Calculations on HfS<sub>5</sub>SeSn<sub>2</sub> [P3m1] with rVV10 yield a lowest ω<sub>opt</sub>(Γ) (< 0 if imaginary) of 20.38 cm⁻¹.
Calculations on Fe<sub>10</sub>Si<sub>2</sub>Y [Immm] with DFT (r2SCAN) yield a resistivity × MFP, worst axis of 17.1 ×10⁻¹⁶ Ω m² and a spin polarisation of the current of 61 %.
Calculations on BaPt2Sb2 [P21/m] with DFT (r2SCAN) yield a principal component of the electric field gradient at the barium site of 2.82 ×10²¹ V/m², an asymmetry parameter η of the Ba EFG tensor of 0.77, a Ba NQCC (absolute value) of 16.1 MHz and a highest Ba NQR frequency of 8.81 MHz.
Calculations on the 121Sb Mössbauer spectrum of Ag<sub>6</sub>Au<sub>5</sub>Sb [Immm] with DFT (r2SCAN) yield a Sb Mössbauer shift δ (w.r.t. InSb) of -1.98 mm/s, an e²qQ for Sb of 2.18 mm/s, a principal component of the electric field gradient at the antimony site of -4.96 ×10²¹ V/m² and an asymmetry parameter η of the Sb EFG tensor of 0.23.
With hybrid DFT (HSE06), we obtain for CaCl<sub>8</sub>Co<sub>2</sub>Tl [P-1] a maximum absolute site-projected moment within Co spheres of 2.73 Bohr magnetons and a maximum absolute site-projected moment within Cl spheres of 0.20 Bohr magnetons.
Calculations on monoclinic NbO<sub>4</sub>Yb with DFT (r2SCAN) yield a N<sub>V</sub> (300 K) of 1.3e+20 cm^-3, an energy offset ΔE to the next same-spin valence band of 0.01 eV and a depth of the opposite-spin valence-band top below the VBM of 0.27 eV.
With DFT (r2SCAN), we obtain for La<sub>2</sub>MgRh<sub>3</sub>Si<sub>4</sub> [P-4m2] a ħω_p (intraband, unscreened) of 3.86 eV, a lowest unscreened intraband plasma energy over electric-field directions of 2.34 eV, a lowest bulk plasmon energy of 15.51 eV, a plasmonic figure of merit −ε′/ε″ at 633 nm of 0.21, a percentage of solar radiation absorbed by an opaque slab of 42 % and a T<sub>vis</sub> of a 10 nm film of 37 %.
Calculations on a Zn-on-Ge antisite defect in orthorhombic Cu<sub>2</sub>GeS<sub>4</sub>Zn (in the growth that favours it most) with r2SCAN with HSE06 band edges yield an E<sub>form</sub> at the VBM (q = 0) of 2.50 eV, an E<sub>form</sub> at the VBM (q = -1) of 2.62 eV and an E<sub>form</sub> at the VBM (q = -2) of 3.09 eV.
With DFT (LDA), we obtain for AgAl<sub>2</sub>CuS<sub>4</sub> [I-4] a calculated smallest valence-to-conduction band gap at the same k-point of 1.513 eV.
With DFT (r2SCAN), we obtain for ZrCuSiP [P4/nmm] a directionally averaged linear thermal expansion coefficient α<sub>L</sub> at 1000 K of 11.1 ppm/K and a directionally averaged linear thermal expansion coefficient α<sub>L</sub> at 1300 K of 11.2 ppm/K.
With r2SCAN+rVV10, we obtain for the 99Ru Mössbauer spectrum of RbCdRuCl6 [C2] a chemical isomer shift of Ru relative to ruthenium metal of -0.64 mm/s, an e²qQ for Ru of 1.35 mm/s, a principal component of the electric field gradient at the ruthenium site of 17.5 ×10²¹ V/m² and an asymmetry parameter η of the Ru EFG tensor of 0.28.
With hybrid DFT (HSE06), we obtain for AuCa<sub>4</sub>Cu [I422] a lowest ω<sub>opt</sub>(Γ) (< 0 if imaginary) of -33.59 cm⁻¹.
Calculations on BaLaSi<sub>2</sub>Zn<sub>2</sub> [P-3m1] (+1% biaxial strain in the (0001) plane) with hybrid DFT (HSE06) yield a lowest ω<sub>opt</sub>(Γ) (< 0 if imaginary) of 72.23 cm⁻¹.
With r2SCAN+U+rVV10, we obtain for Br<sub>8</sub>CrMg<sub>3</sub> [C2/m] a minimum chromium–bromine bond distance d<sub>min</sub> of 2.55 Å and a minimum magnesium–bromine bond distance d<sub>min</sub> of 2.64 Å.
Calculations on C<sub>13</sub>H<sub>14</sub>BrNO<sub>3</sub>S [P-1] with DFT (r2SCAN) yield a r2SCAN band gap before spin-orbit correction of 4.17 eV.
With DFT (r2SCAN), we obtain for Zr3Fe2Zn3 [P-62m] a plasma energy of 3.19 eV, a Fermi velocity v<sub>F</sub> (rms) of 3.11 ×10⁵ m/s, a ρ<sub>0</sub> × λ of 17.7 ×10⁻¹⁶ Ω m², a smallest intraband plasma frequency of 1.83 eV, a largest principal value of ω<sub>p</sub> of 4.88 eV and a figure of merit ρλ along the optimal transport axis of 8.09 ×10⁻¹⁶ Ω m².
With hybrid DFT (HSE06), we obtain for Eu on the Al site in non-crystalline Al<sub>3</sub>NO<sub>3</sub> (mean over sites) (remark: this method failed its lab check in oxides; a learned potential made the glass; the carrier often lies away from the defect) a trap level E<sub>t</sub> − E<sub>v</sub> (0/+) of 0.87 eV and a trap depth E<sub>c</sub> − E<sub>t</sub> (0/+) of 3.70 eV.
With DFT (r2SCAN), we obtain for the (01-12) surface of AlCFe<sub>3</sub> [R-3m] a vacuum work function of 4.36 eV.
With DFT (r2SCAN), we obtain for Ni<sub>3</sub>Se<sub>2</sub>Sn<sub>2</sub> [R-3m] a V/N of 17.4 Å³ per atom.
Calculations on CaO<sub>8</sub>S<sub>2</sub>Sn [P-3m1] with DFT (r2SCAN) yield an electron mass m* in the basal (ab) plane of 1.1 m0 and a m<sub>e</sub>* along c of 19 m0.
Calculations on Ga<sub>2</sub>LaSr [P2<sub>1</sub>/m] with DFT (r2SCAN) yield a mean ε2 over 800–2500 nm (interband only, no Drude term) of 26.
Calculations on AgNaS<sub>2</sub>Se<sub>2</sub>Tl<sub>2</sub> [C2] with hybrid DFT (HSE06) yield a formation energy per atom of -0.44 eV atom⁻¹.
Calculations on CsI<sub>6</sub>SrTi [P1] with r2SCAN+U+rVV10 yield a m<sub>e</sub>* at 6° from b of 3.7 m0, an electron mass 2° off the a-axis of 9.0 m0 and an effective electron mass at 6° to the ab-plane normal of 27 m0.
Calculations on LaO<sub>8</sub>P<sub>2</sub>V [C2] with r2SCAN+U yield a largest spin magnetic moment in an atom-centered sphere of 1.51 Bohr magnetons.